Formula, Symmetry, Case, Method, Remark, Result
triclinic MnPbTl2Cl6, #2, -, r2SCAN+U+rVV10, -, formation energy -1.35 eV per atom
trigonal Sr10As6O24S, #147, -, HSE06, -, calculated energy gap 4.18 eV
orthorhombic BiCaLi, #62, -, HSE06, -, net spin moment 0.00 μB/atom
Sn(SO4)2·2H2O, P21/c, -, r2SCAN+rVV10, -, average QTAIM atomic volume of Sn 9.7 Å3; average QTAIM atomic volume of H 1.3 Å3; average QTAIM atomic volume of S 3.5 Å3; average QTAIM atomic volume of O 15.7 Å3
Sc5ZrSb6, C2/m, "neutral Sc vacancy (site 2 of 3), 48-atom cell", r2SCAN, -, average outward displacement of the defect's nearest neighbors -0.039 Å; maximum displacement of a host atom from its unrelaxed position 0.049 Å
RbBaUI6, P-31c, -, r2SCAN+U, -, Ba NQCC (absolute value) 13.6 MHz; highest NQR transition frequency for Ba 6.82 MHz; electric field gradient V_zz at I -11.1 ×10²¹ V/m²; η of the EFG at I 0.89; I NQCC (absolute value) 185 MHz; highest NQR transition frequency for I 49.7 MHz
ilmenite-type SnMgO3(0001) surface, -, -, "HSE06, as a correction to r2SCAN+rVV10", -, surface ionization energy (HSE06) 6.92 eV; electron affinity χ of the lowest-energy surface calculated with HSE06 2.36 eV
C11H11N3S2, P-1, -, r2SCAN+rVV10, -, energy offset between the first and second valence bands 0.01 eV
LaGe on top of GaN(10-10), -, -, r2SCAN, -, interfacial energy γ 0.78 J/m^2
tetragonal Zn4CdTe4S, #82, -, r2SCAN, -, lowest optical phonon frequency at Γ (imaginary shown as negative) 58.24 cm⁻¹
tetragonal In3AgSr4, #123, -, r2SCAN, -, reflectance (λ = 450 nm) 56 %; reflectance (λ = 550 nm) 59 %; reflectance (λ = 633 nm) 63 %; reflectance (λ = 650 nm) 66 %
Ca2Cu3Ge, P63/mmc, -, r2SCAN, -, volume per atom 17.4 Å3/atom
monoclinic BiF5, #15, -, r2SCAN+rVV10 shifted to the HSE06 gap, -, refractive index n in the crystallographic c direction at λ = 589 nm 1.61; refractive index along the b axis at 589 nm 1.68; index of refraction for 589 nm light polarized perpendicular to the bc-plane 1.71
hexagonal Nb4SbS8, #194, -, r2SCAN, -, formation energy -1.14 eV per atom
orthorhombic YKP2O7, #63, -, r2SCAN + spin-orbit coupling, -, r2SCAN+SOC band gap 6.03 eV
monoclinic BeNaH3, #14, -, r2SCAN, -, conduction-band effective mass 1.10 mₑ
cubic Lu3CaCO3, #214, -, "r2SCAN, from the optical spectrum", -, conduction-electron plasma energy 3.64 eV
Ba6Ti5OS15, C2221, -, r2SCAN, -, formation energy -2.10 eV per atom
tetragonal Cu3Mg4, #139, -, r2SCAN, -, volume-normalised absorption cross-section of a small spherical particle in water over 400–700 nm 13 μm²/μm³; volume-normalised absorption cross-section of a small spherical particle in water over 700–1350 nm 3.1 μm²/μm³
V8AlGe2, C2/m, -, r2SCAN, -, orbital-resolved DOS at E_F for V 3d (eV⁻¹ per V atom) 0.68; orbital-resolved DOS at E_F for Al 3p (eV⁻¹ per Al atom) 0.073; orbital-resolved DOS at E_F for Ge 4s (eV⁻¹ per Ge atom) 0.007; orbital-resolved DOS at E_F for Ge 4p (eV⁻¹ per Ge atom) 0.056
hexagonal TiHfSi, #189, -, r2SCAN, -, electronic DOS at the Fermi energy 0.42 per eV per atom
kieserite-type MgSeO4·H2O, -, -, r2SCAN shifted to the HSE06 gap, -, n_∞ 1.63; ε_∞ 2.66; optical constant n at 589 nm 1.65; Δn (long-wavelength limit) 0.047; optical anisotropy Δn (589 nm) 0.047; constringence 62
orthorhombic Al2Ag3La, #63, -, r2SCAN, -, plasma frequency 3.50 eV; root-mean-square Fermi velocity 4.77 ×10⁵ m/s; resistivity–mean free path product (ρλ) 20.3 ×10⁻¹⁶ Ω m²; lowest free-carrier plasma energy 3.25 eV; maximum plasma frequency 3.83 eV; best-axis ρλ 16.3 ×10⁻¹⁶ Ω m²
triclinic C22H38N2O6S2, #2, -, r2SCAN+rVV10, -, energy offset between the first and second valence bands 0.55 eV
Ti2Se, P63/mmc, -, r2SCAN, -, G 66 GPa; E 167 GPa
Ni2In on top of Ge(111), -, -, r2SCAN with HSE06 band edges, this method failed its lab check, Schottky barrier Φ_n 0.55 eV; Schottky barrier Φ_p 0.10 eV
cubic TaYMgBaO6, #216, -, optB86b-vdW, -, conduction-band effective mass 0.71 mₑ
Mg3ZrRh2, Amm2, -, r2SCAN, -, orbital-resolved DOS at E_F for Zr 4d (eV⁻¹ per Zr atom) 0.71; orbital-resolved DOS at E_F for Rh 4d (eV⁻¹ per Rh atom) 0.36
tetragonal W2ZrTa3, #123, uniaxial strain ∥ [001]: +1%, r2SCAN, -, lowest optical phonon frequency at Γ (imaginary shown as negative) 58.62 cm⁻¹
Ir2Ag5, C2/m, -, vdW-DF3-opt2, -, density of electronic states g(E) within roughly 0.2 eV on either side of the Fermi level 0.851 states/eV per atom
tetragonal TiSrO3, #99, mobile holes (h⁺), r2SCAN + spin-orbit coupling, -, "Seebeck coefficient (1e+18 cm⁻³ doping, 900 K) 840 μV/K; Seebeck coefficient (1e+19 cm⁻³ doping, 900 K) 642 μV/K; Seebeck coefficient (1e+20 cm⁻³ doping, 900 K) 444 μV/K; Seebeck coefficient (1e+21 cm⁻³ doping, 900 K) 249 μV/K"
orthorhombic PuClF2, #63, -, r2SCAN, -, electron effective mass along b 9.2 mₑ; a-axis electron effective mass 14 mₑ